First-principles data

With HSE, we obtain for NiLaBaSe3 in Cmcm a theoretical least direct gap of 1.61 eV.